r²SCAN+rVV10 gives C13H17ClN2O [P-1, triclinic] a modulus of rigidity (G) of 6.8 GPa, a modulus of elasticity of 17.4 GPa, a Poisson coefficient of 0.28, a ρ of 1.39 g/cc, a bulk modulus (K) of 12.7 GPa and a universal anisotropy of 2.0.
r2SCAN gives Pd6S [P-31c, trigonal] a modulus of rigidity (G) of 32 GPa and a modulus of elasticity of 89 GPa.
r2SCAN predicts that AlMgSr3 [Cmcm, orthorhombic] has a modulus of rigidity (G) of 14.2 GPa, a modulus of elasticity of 34.5 GPa, a Poisson coefficient of 0.22, a ρ of 2.77 g/cc, a bulk modulus (K) of 20.4 GPa and a universal anisotropy of 0.55.
r2SCAN gives Sr2RhO4 [I41/acd] a modulus of rigidity (G) of 58.5 GPa, a modulus of elasticity of 153 GPa, a Poisson coefficient of 0.31, a ρ of 5.93 g/cc, a bulk modulus (K) of 131 GPa and a universal anisotropy of 0.26.